Formula, Symmetry, Case, Method, Remark, Defect formation energy [eV]
C15 Laves phase BaPt2, -, "neutral vacancy on the Pt sublattice, at the Pt-rich extreme", r²SCAN, -, 1.62
Nb5B2As, Fmmm, "neutral vacancy on the Nb sublattice (14-fold site), 32-site supercell, all Δμ = 0 relative to the elemental phases", HSE06, doubtful: it includes the strain energy of another functional's geometry, 3.71